Computed values

compound  space group  case  functional  result
Ca5P8  No. 12  holes  r2SCAN + SOC  S at carrier concentration 1e+18 cm⁻³ and T = 300 K 538 μV K⁻¹; S at carrier concentration 1e+19 cm⁻³ and T = 300 K 342 μV K⁻¹; S at carrier concentration 1e+20 cm⁻³ and T = 300 K 161 μV K⁻¹; S at carrier concentration 1e+21 cm⁻³ and T = 300 K 48 μV K⁻¹
Mg3TeO6 (magnesium orthotellurate)  No. 148  -  Boltzmann equation in r2SCAN  r2SCAN BTE coherent share of κ_lat at 300 K 7.18 %; anisotropy factor κ_lat(max)/κ_lat(min) at T = 300 K from the BTE with the r2SCAN meta-GGA 1.00; lattice thermal conductivity along the least conductive direction at 300 K (BTE, r2SCAN) 8.41 W m-1 K-1; mean relative phonon linewidth at 300 K (BTE, r2SCAN) 1.64 %; average lattice thermal conductivity at 300 K (r2SCAN) 8.42 W m-1 K-1
Ag3AsS4 (silver thioarsenate)  No. 31  -  DFT (r2SCAN)  frequency of the strongest Raman-active phonon 349 cm-1; area % of the strongest Raman peak 62; Raman efficiency of the strongest peak 30000 ×10⁻⁹ per cm per sr; sum of the scattering efficiencies of all Raman lines 48000 ×10⁻⁹ per cm per sr; directionally averaged high-frequency permittivity 7.45
RhCuLa2O6  No. 11  -  r2SCAN+U  lanthanum 5d occupation number per atom 1.1; mean energy of the filled lanthanum 5d states measured from the Fermi level -3.48 eV; lanthanum 4f occupation number per atom 0.2; mean energy of the filled lanthanum 4f states measured from the Fermi level -2.45 eV; copper 3d occupation number per atom 9.2; mean energy of the filled copper 3d states measured from the Fermi level -3.65 eV
CoN4H10S2O8  No. 2  -  r2SCAN+U+rVV10  cobalt 3d occupation number per atom 7.2; VBM-referenced center of mass of the occupied Co 3d partial DOS -2.31 eV; nitrogen 2p occupation number per atom 3.8; VBM-referenced center of mass of the occupied N 2p partial DOS -6.85 eV; hydrogen 1s occupation number per atom 0.4; VBM-referenced center of mass of the occupied H 1s partial DOS -7.57 eV
InAu2La8  No. 12  -  DFT (r2SCAN)  net spin moment μ_S from a spin-orbit calculation 2.02 μB per formula unit
Mo2Ti4C3Sb3  No. 15  -  DFT (r2SCAN)  Ti 3d contribution to N(E_F) in states per eV per Ti atom 0.59; Mo 4d contribution to N(E_F) in states per eV per Mo atom 0.83; C 2p contribution to N(E_F) in states per eV per C atom 0.093; Sb 5s contribution to N(E_F) in states per eV per Sb atom 0.019; Sb 5p contribution to N(E_F) in states per eV per Sb atom 0.27
CaMgAl4  F-43m  -  PET-OMAD-S (machine-learned potential)  volume per atom 19.8 Å^3/atom